Calculations on La(HCO2)3 [R3m] with r²SCAN yield a La root mean square displacement (1D RMSD) at 0 K of 0.034 Å, a H root mean square displacement (1D RMSD) at 0 K of 0.153 Å, a C root mean square displacement (1D RMSD) at 0 K of 0.066 Å and an O root mean square displacement (1D RMSD) at 0 K of 0.069 Å.
Calculations on CaMg2CrN4 [Pmn21] with r²SCAN yield a Ca root mean square displacement (1D RMSD) at 0 K of 0.050 Å, a Mg root mean square displacement (1D RMSD) at 0 K of 0.052 Å, a Cr root mean square displacement (1D RMSD) at 0 K of 0.035 Å and a N root mean square displacement (1D RMSD) at 0 K of 0.056 Å.
With r²SCAN, we obtain for Lu2MgS4 [Fd-3m] a Lu root mean square displacement (1D RMSD) at 0 K of 0.035 Å, a Mg root mean square displacement (1D RMSD) at 0 K of 0.058 Å and a S root mean square displacement (1D RMSD) at 0 K of 0.051 Å.
With r2SCAN+U, we obtain for ZnCo2O4 [Fd-3m] a Zn root mean square displacement (1D RMSD) at 0 K of 0.038 Å, a Co root mean square displacement (1D RMSD) at 0 K of 0.032 Å and an O root mean square displacement (1D RMSD) at 0 K of 0.047 Å.
With r2SCAN+U, we obtain for inverse spinel CuCo2O4 [Imma] a Cu root mean square displacement (1D RMSD) at 0 K of 0.035 Å, a Co root mean square displacement (1D RMSD) at 0 K of 0.036 Å and an O root mean square displacement (1D RMSD) at 0 K of 0.050 Å.
With r²SCAN, we obtain for MnFe3Te4 [Cm] a Mn root mean square displacement (1D RMSD) at 0 K of 0.048 Å, a Fe root mean square displacement (1D RMSD) at 0 K of 0.051 Å and a Te root mean square displacement (1D RMSD) at 0 K of 0.042 Å.
With r²SCAN, we obtain for Cu3MnSe4 [P-43m] a Cu root mean square displacement (1D RMSD) at 0 K of 0.051 Å, a Mn root mean square displacement (1D RMSD) at 0 K of 0.045 Å and a Se root mean square displacement (1D RMSD) at 0 K of 0.045 Å.
With r²SCAN, we obtain for Sm2O2Te [I4/mmm] a Sm root mean square displacement (1D RMSD) at 0 K of 0.032 Å, an O root mean square displacement (1D RMSD) at 0 K of 0.054 Å and a Te root mean square displacement (1D RMSD) at 0 K of 0.042 Å.
Calculations on CsCuNpS3 [Cmcm] with r2SCAN+rVV10 yield a Cs root mean square displacement (1D RMSD) at 0 K of 0.047 Å, a Cu root mean square displacement (1D RMSD) at 0 K of 0.050 Å, a Np root mean square displacement (1D RMSD) at 0 K of 0.030 Å and a S root mean square displacement (1D RMSD) at 0 K of 0.051 Å.
With r²SCAN, we obtain for Rb2CaP2O6 [R-3m] a Rb root mean square displacement (1D RMSD) at 0 K of 0.050 Å, a Ca root mean square displacement (1D RMSD) at 0 K of 0.046 Å, a P root mean square displacement (1D RMSD) at 0 K of 0.042 Å and an O root mean square displacement (1D RMSD) at 0 K of 0.065 Å.
With r²SCAN, we obtain for orthorhombic ZnSb [Pbca] a Zn root mean square displacement (1D RMSD) at 0 K of 0.052 Å and a Sb root mean square displacement (1D RMSD) at 0 K of 0.039 Å.
With r²SCAN, we obtain for SrNi2Al9 [P6/mmm] a Sr root mean square displacement (1D RMSD) at 0 K of 0.050 Å, a Ni root mean square displacement (1D RMSD) at 0 K of 0.040 Å and an Al root mean square displacement (1D RMSD) at 0 K of 0.055 Å.
With r2SCAN+rVV10, we obtain for BaSe2S [P-421m] a Ba root mean square displacement (1D RMSD) at 0 K of 0.043 Å, a Se root mean square displacement (1D RMSD) at 0 K of 0.047 Å and a S root mean square displacement (1D RMSD) at 0 K of 0.058 Å.
With r²SCAN, we obtain for Sc2Fe3Si [P63/mmc] a Sc root mean square displacement (1D RMSD) at 0 K of 0.044 Å, a Fe root mean square displacement (1D RMSD) at 0 K of 0.039 Å and a Si root mean square displacement (1D RMSD) at 0 K of 0.048 Å.
With r2SCAN+rVV10, we obtain for Ba2ZnSb2 [Cmc21] a Ba root mean square displacement (1D RMSD) at 0 K of 0.042 Å, a Zn root mean square displacement (1D RMSD) at 0 K of 0.055 Å and a Sb root mean square displacement (1D RMSD) at 0 K of 0.041 Å.
With r²SCAN, we obtain for Ca3Cu2O5 [Immm] a Ca root mean square displacement (1D RMSD) at 0 K of 0.046 Å, a Cu root mean square displacement (1D RMSD) at 0 K of 0.038 Å and an O root mean square displacement (1D RMSD) at 0 K of 0.059 Å.
Calculations on BaFe2(SeO3)4 [P2/c] with r2SCAN+U yield a Ba root mean square displacement (1D RMSD) at 0 K of 0.042 Å, a Fe root mean square displacement (1D RMSD) at 0 K of 0.042 Å, a Se root mean square displacement (1D RMSD) at 0 K of 0.040 Å and an O root mean square displacement (1D RMSD) at 0 K of 0.063 Å.
Calculations on Cu2ZnO3 [Pmmn] with r²SCAN yield a Cu root mean square displacement (1D RMSD) at 0 K of 0.042 Å, a Zn root mean square displacement (1D RMSD) at 0 K of 0.045 Å and an O root mean square displacement (1D RMSD) at 0 K of 0.057 Å.
With r²SCAN, we obtain for CaLaMgAl2Si3O12(OH) [P21/m] a Ca root mean square displacement (1D RMSD) at 0 K of 0.050 Å, a La root mean square displacement (1D RMSD) at 0 K of 0.034 Å, a Mg root mean square displacement (1D RMSD) at 0 K of 0.050 Å, an Al root mean square displacement (1D RMSD) at 0 K of 0.043 Å, a H root mean square displacement (1D RMSD) at 0 K of 0.120 Å and a Si root mean square displacement (1D RMSD) at 0 K of 0.039 Å.
With r2SCAN+rVV10, we obtain for Sr6TeSe3S2 [C2/m] a Sr root mean square displacement (1D RMSD) at 0 K of 0.043 Å, a Te root mean square displacement (1D RMSD) at 0 K of 0.038 Å, a Se root mean square displacement (1D RMSD) at 0 K of 0.044 Å and a S root mean square displacement (1D RMSD) at 0 K of 0.056 Å.
With r2SCAN+rVV10, we obtain for AlSiAsSe [P3m1] an Al root mean square displacement (1D RMSD) at 0 K of 0.053 Å, a Si root mean square displacement (1D RMSD) at 0 K of 0.051 Å, an As root mean square displacement (1D RMSD) at 0 K of 0.044 Å and a Se root mean square displacement (1D RMSD) at 0 K of 0.044 Å.
Calculations on NaLa2(CO3)3F [P-6m2] with r²SCAN yield a Na root mean square displacement (1D RMSD) at 0 K of 0.067 Å, a La root mean square displacement (1D RMSD) at 0 K of 0.033 Å, a C root mean square displacement (1D RMSD) at 0 K of 0.052 Å, an O root mean square displacement (1D RMSD) at 0 K of 0.063 Å and a F root mean square displacement (1D RMSD) at 0 K of 0.074 Å.
With r²SCAN, we obtain for KCrSnS4 [Pm] a K root mean square displacement (1D RMSD) at 0 K of 0.071 Å, a Cr root mean square displacement (1D RMSD) at 0 K of 0.042 Å, a Sn root mean square displacement (1D RMSD) at 0 K of 0.038 Å and a S root mean square displacement (1D RMSD) at 0 K of 0.051 Å.
Calculations on MoFe2B4 [Immm] with r²SCAN yield a Mo root mean square displacement (1D RMSD) at 0 K of 0.029 Å, a Fe root mean square displacement (1D RMSD) at 0 K of 0.037 Å and a B root mean square displacement (1D RMSD) at 0 K of 0.053 Å.
Calculations on KCuS [Pnma] with r2SCAN+rVV10 yield a K root mean square displacement (1D RMSD) at 0 K of 0.070 Å, a Cu root mean square displacement (1D RMSD) at 0 K of 0.057 Å and a S root mean square displacement (1D RMSD) at 0 K of 0.063 Å.
With r2SCAN+rVV10, we obtain for SrYAgTe2Se [Cmcm] an Ag root mean square displacement (1D RMSD) at 0 K of 0.047 Å, a Sr root mean square displacement (1D RMSD) at 0 K of 0.048 Å, an Y root mean square displacement (1D RMSD) at 0 K of 0.042 Å, a Te root mean square displacement (1D RMSD) at 0 K of 0.039 Å and a Se root mean square displacement (1D RMSD) at 0 K of 0.043 Å.
With r²SCAN, we obtain for NaCd2Zn2P3 [R-3m] a Na root mean square displacement (1D RMSD) at 0 K of 0.074 Å, a Cd root mean square displacement (1D RMSD) at 0 K of 0.046 Å, a Zn root mean square displacement (1D RMSD) at 0 K of 0.050 Å and a P root mean square displacement (1D RMSD) at 0 K of 0.054 Å.
With r²SCAN, we obtain for YRhF6 [R-3] an Y root mean square displacement (1D RMSD) at 0 K of 0.040 Å, a Rh root mean square displacement (1D RMSD) at 0 K of 0.035 Å and a F root mean square displacement (1D RMSD) at 0 K of 0.067 Å.
Calculations on orthorhombic Ca2Si with r²SCAN yield a Ca root mean square displacement (1D RMSD) at 0 K of 0.057 Å and a Si root mean square displacement (1D RMSD) at 0 K of 0.058 Å.
With r2SCAN+U, we obtain for Mg6CoO8 [Fm-3m] a Mg root mean square displacement (1D RMSD) at 0 K of 0.047 Å, a Co root mean square displacement (1D RMSD) at 0 K of 0.032 Å and an O root mean square displacement (1D RMSD) at 0 K of 0.050 Å.
With r2SCAN+rVV10, we obtain for RbVSe2 [Fddd] a Rb root mean square displacement (1D RMSD) at 0 K of 0.058 Å, a V root mean square displacement (1D RMSD) at 0 K of 0.048 Å and a Se root mean square displacement (1D RMSD) at 0 K of 0.051 Å.
With r2SCAN+U, we obtain for Fe2GeO4 [I41/a] a Fe root mean square displacement (1D RMSD) at 0 K of 0.041 Å, a Ge root mean square displacement (1D RMSD) at 0 K of 0.034 Å and an O root mean square displacement (1D RMSD) at 0 K of 0.054 Å.